First-principles data

compound	space group	method	result	experiment
V2GeC MAX phase	-	r²SCAN	energy above hull 0.0 meV/atom; cohesive energy 5.75 eV/atom; states at Fermi level 0.62 per eV per atom; unenhanced Sommerfeld coefficient 5.84 mJ/(mol K²); density 6.60 g/cm³	Sommerfeld coefficient = 19 mJ/(mol K²) (MAX phase, low-temperature heat capacity), density = 6.5 g/cm³
Hf12TiAl3	P4/mmm	r²SCAN	energy above hull 42 meV/atom; cohesive energy 5.89 eV/atom; states at Fermi level 0.94 per eV per atom; unenhanced Sommerfeld coefficient 35.5 mJ/(mol K²); density 11.52 g/cm³; formation energy with spin-orbit coupling -0.155 eV/atom	-
HfZrTiNi4As4	Pm, #6	r²SCAN	energy above hull 23 meV/atom; cohesive energy 5.05 eV/atom; states at Fermi level 0.23 per eV per atom; unenhanced Sommerfeld coefficient 5.9 mJ/(mol K²); density 8.28 g/cm³; formation energy with spin-orbit coupling -0.796 eV/atom	-
La-Pt-Ga-Al compound La2Pt4Ga3Al	P-4m2, #115	r²SCAN	energy above hull 6 meV/atom; cohesive energy 5.37 eV/atom; states at Fermi level 0.80 per eV per atom; unenhanced Sommerfeld coefficient 18.9 mJ/(mol K²); density 11.04 g/cm³; formation energy with spin-orbit coupling -1.089 eV/atom	-